Q: What does r2SCAN give for Ba(ClO3)2·H2O in C2/c?
A: The Ba root mean square displacement (1D RMSD) at 0 K is 0.041 angstrom, the H root mean square displacement (1D RMSD) at 0 K is 0.158 angstrom, the Cl root mean square displacement (1D RMSD) at 0 K is 0.051 angstrom and the O root mean square displacement (1D RMSD) at 0 K is 0.076 angstrom.

Task: estimate the r2SCAN result for Pb2OClF in Cmme.
Answer: Pb root mean square displacement (1D RMSD) at 0 K 0.036 angstrom, O root mean square displacement (1D RMSD) at 0 K 0.059 angstrom, Cl root mean square displacement (1D RMSD) at 0 K 0.070 angstrom and F root mean square displacement (1D RMSD) at 0 K 0.071 angstrom

Task: estimate the r²SCAN+U result for NiIn2SnO6 in R3.
Answer: Ni root mean square displacement (1D RMSD) at 0 K 0.039 angstrom, In root mean square displacement (1D RMSD) at 0 K 0.032 angstrom, Sn root mean square displacement (1D RMSD) at 0 K 0.030 angstrom and O root mean square displacement (1D RMSD) at 0 K 0.053 angstrom

Q: What does r2SCAN give for Cu4FeGe2S7 in C2?
A: The Cu root mean square displacement (1D RMSD) at 0 K is 0.052 angstrom, the Fe root mean square displacement (1D RMSD) at 0 K is 0.047 angstrom, the Ge root mean square displacement (1D RMSD) at 0 K is 0.041 angstrom and the S root mean square displacement (1D RMSD) at 0 K is 0.050 angstrom.

Task: estimate the r²SCAN+rVV10 result for BaGdAgS3 in Cmcm.
Answer: Ag root mean square displacement (1D RMSD) at 0 K 0.045 angstrom, Ba root mean square displacement (1D RMSD) at 0 K 0.042 angstrom, Gd root mean square displacement (1D RMSD) at 0 K 0.035 angstrom and S root mean square displacement (1D RMSD) at 0 K 0.052 angstrom

Q: What does r2SCAN give for Cs3(B12H12)Cl in R-3m?
A: The Cs root mean square displacement (1D RMSD) at 0 K is 0.052 angstrom, the B root mean square displacement (1D RMSD) at 0 K is 0.065 angstrom, the H root mean square displacement (1D RMSD) at 0 K is 0.137 angstrom and the Cl root mean square displacement (1D RMSD) at 0 K is 0.074 angstrom.

Task: estimate the r2SCAN result for HfZrO4 in P21.
Answer: Hf root mean square displacement (1D RMSD) at 0 K 0.027 angstrom, Zr root mean square displacement (1D RMSD) at 0 K 0.031 angstrom and O root mean square displacement (1D RMSD) at 0 K 0.052 angstrom

Q: What does r2SCAN give for SrZnV2O7 in P2_1/c?
A: The Sr root mean square displacement (1D RMSD) at 0 K is 0.041 angstrom, the Zn root mean square displacement (1D RMSD) at 0 K is 0.044 angstrom, the V root mean square displacement (1D RMSD) at 0 K is 0.039 angstrom and the O root mean square displacement (1D RMSD) at 0 K is 0.063 angstrom.

Task: estimate the r2SCAN result for YZnF5 in C2/c.
Answer: Y root mean square displacement (1D RMSD) at 0 K 0.037 angstrom, Zn root mean square displacement (1D RMSD) at 0 K 0.041 angstrom and F root mean square displacement (1D RMSD) at 0 K 0.070 angstrom

Task: estimate the r2SCAN result for GdPd2Si2 in I4/mmm.
Answer: Gd root mean square displacement (1D RMSD) at 0 K 0.034 angstrom, Pd root mean square displacement (1D RMSD) at 0 K 0.038 angstrom and Si root mean square displacement (1D RMSD) at 0 K 0.048 angstrom

Q: What does r2SCAN give for celsian (barium aluminum silicate)?
A: The Ba root mean square displacement (1D RMSD) at 0 K is 0.040 angstrom, the Al root mean square displacement (1D RMSD) at 0 K is 0.044 angstrom, the Si root mean square displacement (1D RMSD) at 0 K is 0.042 angstrom and the O root mean square displacement (1D RMSD) at 0 K is 0.061 angstrom.

Q: What does r2SCAN give for Cu2(PO4)F in C2/c?
A: The Cu root mean square displacement (1D RMSD) at 0 K is 0.045 angstrom, the P root mean square displacement (1D RMSD) at 0 K is 0.038 angstrom, the O root mean square displacement (1D RMSD) at 0 K is 0.057 angstrom and the F root mean square displacement (1D RMSD) at 0 K is 0.066 angstrom.

Q: What does r2SCAN give for Ca6VN5 in P6_3/mcm?
A: The Ca root mean square displacement (1D RMSD) at 0 K is 0.050 angstrom, the V root mean square displacement (1D RMSD) at 0 K is 0.041 angstrom and the N root mean square displacement (1D RMSD) at 0 K is 0.064 angstrom.

Task: estimate the r2SCAN result for SrMg2Au in Cmcm.
Answer: Sr root mean square displacement (1D RMSD) at 0 K 0.047 angstrom, Mg root mean square displacement (1D RMSD) at 0 K 0.064 angstrom and Au root mean square displacement (1D RMSD) at 0 K 0.038 angstrom

Q: What does r2SCAN give for CaPdAsO6 in P312?
A: The Ca root mean square displacement (1D RMSD) at 0 K is 0.049 angstrom, the Pd root mean square displacement (1D RMSD) at 0 K is 0.031 angstrom, the As root mean square displacement (1D RMSD) at 0 K is 0.036 angstrom and the O root mean square displacement (1D RMSD) at 0 K is 0.055 angstrom.

Task: estimate the r2SCAN result for SrIrTeO6 in P-31c.
Answer: Sr root mean square displacement (1D RMSD) at 0 K 0.041 angstrom, Ir root mean square displacement (1D RMSD) at 0 K 0.027 angstrom, Te root mean square displacement (1D RMSD) at 0 K 0.030 angstrom and O root mean square displacement (1D RMSD) at 0 K 0.056 angstrom

Task: estimate the r2SCAN result for ScGaTeO6 in P-31c.
Answer: Sc root mean square displacement (1D RMSD) at 0 K 0.041 angstrom, Ga root mean square displacement (1D RMSD) at 0 K 0.036 angstrom, Te root mean square displacement (1D RMSD) at 0 K 0.027 angstrom and O root mean square displacement (1D RMSD) at 0 K 0.052 angstrom

Task: estimate the r2SCAN result for Ca3TeO6 in P21/c.
Answer: Ca root mean square displacement (1D RMSD) at 0 K 0.047 angstrom, Te root mean square displacement (1D RMSD) at 0 K 0.028 angstrom and O root mean square displacement (1D RMSD) at 0 K 0.058 angstrom

Q: What does r2SCAN give for AuP in Imma?
A: The Au root mean square displacement (1D RMSD) at 0 K is 0.039 angstrom and the P root mean square displacement (1D RMSD) at 0 K is 0.046 angstrom.

Q: What does r2SCAN give for Na2Er2B2TeO10 in P2_1/c?
A: The Na root mean square displacement (1D RMSD) at 0 K is 0.070 angstrom, the Er root mean square displacement (1D RMSD) at 0 K is 0.029 angstrom, the B root mean square displacement (1D RMSD) at 0 K is 0.052 angstrom, the Te root mean square displacement (1D RMSD) at 0 K is 0.028 angstrom and the O root mean square displacement (1D RMSD) at 0 K is 0.056 angstrom.

Q: What does r2SCAN give for HfIr3 in Pm-3m?
A: The Hf root mean square displacement (1D RMSD) at 0 K is 0.027 angstrom and the Ir root mean square displacement (1D RMSD) at 0 K is 0.026 angstrom.

Q: What does r2SCAN give for HfNi4P2 in P4_2/mnm?
A: The Hf root mean square displacement (1D RMSD) at 0 K is 0.031 angstrom, the Ni root mean square displacement (1D RMSD) at 0 K is 0.041 angstrom and the P root mean square displacement (1D RMSD) at 0 K is 0.044 angstrom.

Task: estimate the r2SCAN result for D8₈ Mn5Si3.
Answer: Mn root mean square displacement (1D RMSD) at 0 K 0.041 angstrom and Si root mean square displacement (1D RMSD) at 0 K 0.047 angstrom

Task: estimate the r2SCAN result for Mg6ZrS8 in Fm-3m.
Answer: Mg root mean square displacement (1D RMSD) at 0 K 0.060 angstrom, Zr root mean square displacement (1D RMSD) at 0 K 0.041 angstrom and S root mean square displacement (1D RMSD) at 0 K 0.051 angstrom

Q: What does r²SCAN+U give for ZnNi9O10 in P-1?
A: The Zn root mean square displacement (1D RMSD) at 0 K is 0.039 angstrom, the Ni root mean square displacement (1D RMSD) at 0 K is 0.037 angstrom and the O root mean square displacement (1D RMSD) at 0 K is 0.053 angstrom.